With r2SCAN, we obtain for ZnInON (Pca21) an isochoric specific heat capacity (298 K) of 0.377 kJ/(kg K).
With r2SCAN, we obtain for CaPdGa (P-62m) an unscreened plasma energy of the conduction electrons of 4.73 eV, a minimum unscreened plasma energy over polarizations of 4.45 eV, a ħω of the lowest plasmon of 12.68 eV, a quasi-static Q_LSPR (−ε1/ε2) at 633 nm of 0.82, a solar absorptance of an opaque sample of 34 % and a visible light transmittance of a 10 nm film of 41 %.
Calculations on a (301)-oriented Cu8Si surface (I4/mmm) (slab: large) with r2SCAN yield an Ead of H using r²SCAN of -0.43 eV, an Ead of S using r²SCAN of -1.44 eV and a r2SCAN-calculated ΔΔE_ads(H − S) of 1.01 eV.
With r²SCAN+rVV10 with HSE06 band edges, we obtain for Ag-site Sr in CsAg5Te3 (P42/mnm) (4g (0.18, 0.82, 0)) a (+/0) donor level above the valence band of 0.51 eV and a (+/0) donor level below the conduction band of 0.01 eV.
With r²SCAN + spin-orbit coupling, we obtain for Cs5AgI4 (I4/mmm) a magnitude of the valence-band spin splitting of 0.00 meV, a valence-band linear Rashba/Dresselhaus spin-splitting coefficient of 0.00 eV Å, a conduction-band spin splitting of 0.00 meV and a linear spin-splitting coefficient of the conduction band of 0.00 eV Å.
Calculations on KTaO3/PbTiO3 on Ba0.5Pb0.5Sn0.5Ti0.5O3(001) with a dielectric-dependent hybrid + spin-orbit coupling (remark: this method failed a lab check: barrier for electrons) yield a CBM of PbTiO3 relative to KTaO3 of -0.219 eV.
Calculations on SrNi2As2 (I4/mmm) (+1.5% biaxial strain parallel to (100)) with optB88-vdW yield a lowest zone-centre optic mode frequency (negative when imaginary) of -79.11 cm^-1.
Calculations on Ba2Ru3O10 (C2/m) with r2SCAN yield a barium phonon band centre of 96 cm^-1, a ruthenium phonon band centre of 254 cm^-1 and an oxygen phonon band centre of 416 cm^-1.
Calculations on Sc6SbO12 (R-3) with r2SCAN yield a first moment of the normalized phonon density of states of 352 cm^-1, an equivalent Debye temperature for the first phonon frequency moment of 676 K, a width of the largest phonon bandgap of 34 cm^-1, a zero-point energy (ZPE) of 65.5 meV/atom and an isochoric specific heat capacity (298 K) of 0.629 kJ/(kg K).
Calculations on BaNdZn3GaO7 (P63mc) with r2SCAN yield an average Bader volume of Ba of 26.1 Å³, an average Bader volume of Nd of 16.5 Å³, an average Bader volume of Zn of 10.9 Å³, an average Bader volume of Ga of 8.8 Å³ and an average Bader volume of O of 14.8 Å³.
With r²SCAN+rVV10, we obtain for Cs3AuPo (P63/m) a mean atoms-in-molecules (AIM) charge on Cs of 0.70 e, a mean atoms-in-molecules (AIM) charge on Au of -0.69 e and a mean atoms-in-molecules (AIM) charge on Po of -1.42 e.
Calculations on ZnGa7 (Fm-3m) with r2SCAN yield a bulk elastic modulus of 60 GPa.
Calculations on Mg8InSn4 (Pm-3m) with r2SCAN yield a calculated electronic band gap of 0.00 eV.
With r²SCAN+rVV10, we obtain for C12H12Dy2N2O16 (P-1) a H–O nearest-neighbor distance of 0.97 Å, a H–C nearest-neighbor distance of 1.09 Å, a C–O nearest-neighbor distance of 1.25 Å, a N–C nearest-neighbor distance of 1.33 Å and a Dy–O nearest-neighbor distance of 2.24 Å.
With r2SCAN, we obtain for Au3Sb (Cmcm) an average Bader volume of Au of 19.6 Å³ and an average Bader volume of Sb of 20.4 Å³.
With r²SCAN+D3(BJ)-ATM, we obtain for a two-dimensional crystal of ZrP2O6F2 (P-3m1) (1 monolayer) a cleavage energy of 0.23 J/m2.